Computed values

We ran SevenNet-0 (machine-learned potential) on LiCu₂Ag₂Zn₄ intermetallic in #71 and found that its cell volume V is 265.3 Å³, its number of formula units Z is 2 and its volume per atom is 14.74 Å³.
We ran MACE-MPA-0 (machine-learned potential) on the zirconium niobium nitride ZrNbN₂ in #123 and found that its unit cell volume (Z = 1) is 46.55 Å³.
When B2 C1 Th1 in #166 is calculated with MACE-MPA-0 (machine-learned potential), the unit-cell volume (hexagonal axes) is 451.1 Å³ and the number of formula units Z is 9.
We ran PBEsol on C6 Hf1 N2 Zr7 in #12 and found that its unit-cell volume is 398.0 Å³ and its number of formula units Z is 2.
When the cesium rubidium chromium chloride CsRbCr₂Cl₆ in #9 is calculated with r2SCAN+rVV10, the volume of the unit cell (40 atoms) is 1058 Å³.
We ran PBEsol on Ti₃In intermetallic in #225 and found that its unit-cell volume (16 atoms) is 279.9 Å³ and its volume per atom is 17.49 Å³.
We ran r2SCAN on the tin carbide SnC in #156 and found that its volume of the unit cell is 450.0 Å³, its number of formula units Z is 14 and its volume per atom is 16.07 Å³.
We ran r2SCAN on the niobium rhenium boride Nb₁₁ReB₁₂ in #6 and found that its unit-cell volume (24 atoms) is 270.7 Å³.
We ran r2SCAN+U on the dysprosium cobalt oxide Dy₃CoO₆ in #36 and found that its cell volume (Z = 4) is 527.2 Å³.
When PbS in I41/amd is calculated with r2SCAN+rVV10, the volume of the unit cell is 413.8 Å³, the number of formula units Z is 8 and the volume per atom is 25.86 Å³.
When Mg3S2Se in Cc is calculated with LDA, the unit cell volume (Z = 4) is 566.2 Å³ and the volume per atom is 23.59 Å³.
We ran r2SCAN on Ti3VC4 in Pm-3m and found that its unit-cell volume (8 atoms) is 78.32 Å³ and its volume per atom is 9.790 Å³.